DFT results

amorphous zinc indium gallium tin oxide (Zn0.62In0.2Ga0.13Sn0.05O1.215) | r²SCAN (remark: a learned potential made the glass) | static dielectric constant 14.645
β-Mo2HfO8, Hf vacancy (V_{Hf}), at the allowed chemical potentials that minimize its formation energy | r²SCAN with HSE06 band edges | formation energy with Fermi level at valence band top (charge +3) 3.43 eV | formation energy with Fermi level at valence band top (charge +1) 5.90 eV | formation energy with Fermi level at valence band top (charge 0) 7.45 eV | formation energy with Fermi level at valence band top (charge -1) 9.30 eV | formation energy with Fermi level at valence band top (charge -2) 11.54 eV | formation energy with Fermi level at valence band top (charge -4) 15.78 eV
Zn5In2S8 in I-4m2 | r²SCAN (remark: signs depend on the cell's orientation) | ions' part of the Pockels coefficient (r13) -1.34 pm/V | ions' part of the Pockels coefficient (r51) -0.88 pm/V
Mg3CaO4 in Pmmm | r²SCAN | rms displacement along one axis at 0 K (Ca) 0.041 Å | rms displacement along one axis at 0 K (Mg) 0.051 Å | rms displacement along one axis at 0 K (O) 0.055 Å
Np2ScCs3Se6 in C2/m | r²SCAN+rVV10 | volume 32.2 Å³/atom
Na2AgAcCl6 in R3 | r²SCAN+rVV10 | electron density of states mass 0.45 m_e | effective density of conduction states at 300 K 7.5e+18 per cm³ | distance to the next conduction band 1.04 eV | hole mass 7.2 m_e | hole density of states mass 12 m_e | effective density of valence states at 300 K 1e+21 per cm³
Be4PdLi in F-43m | r²SCAN | formation energy -0.28 eV/atom
CaSrBN2Cl in Pnma | r²SCAN+U, at the ground state's structure | estimated depth of Ce³⁺'s 5d level below the conduction band 0.88 eV
Ga2MoO10Se2 in Pnma | r²SCAN | shear modulus 29.3 GPa | Young's modulus 72.4 GPa | Poisson ratio 0.23 | density 4.60 g/cm³ | hydrostatic bulk modulus 42.9 GPa | universal anisotropy index 1.1
CuAsTe in Pnma | r²SCAN | percent change of axes for 1 percent of volume (a) 0.29 | percent change of axes for 1 percent of volume (b) 0.28 | percent change of axes for 1 percent of volume (c) 0.43
Sn5AlNa in P21 | HSE | theoretical least direct gap 0.97 eV
CrBeSm3S7 in P63 | r²SCAN | vibrational free energy (50 K) 42 meV/atom | vibrational free energy (100 K) 39 meV/atom | vibrational free energy (200 K) 24 meV/atom | vibrational free energy (298 K) -1 meV/atom | vibrational free energy (600 K) -117 meV/atom | vibrational free energy (1000 K) -330 meV/atom